rVV10 gives rhombohedral Rh3CoS8 (R-3m, No. 166) a cell volume (hexagonal axes) of 657.8 Å³ and a number of atoms in the cell of 36.